HfNbSe₄ (space group P2/m) by PBE+D3(BJ) -> cell volume V (Z = 1) 133.2 Å³
PdRhSe₄ (space group P2/m) by r2SCAN+rVV10 -> cell volume V 118.0 Å³, number of formula units Z 1
Ce₂CuPtIn (space group Pmc2₁) by r2SCAN -> cell volume V 225.5 Å³, number of formula units Z 2
Y₄PdGa₁₂ (space group Im-3m) by r2SCAN -> cell volume V 631.7 Å³, number of atoms in the cell 34
InGa3AlN5 (space group Imm2) by PBEsol -> cell volume V 238.6 Å³, number of formula units Z 2
UCuPN (space group P4/nmm) by r2SCAN -> cell volume V 115.3 Å³, number of atoms in the cell 8
Zr2MoPd (space group Fm-3m) by MS2 -> cell volume V (Z = 4) 290.2 Å³
VIBr₂ (space group P-1) by r2SCAN+U -> cell volume V (8 atoms) 262.1 Å³, volume per atom 32.76 Å³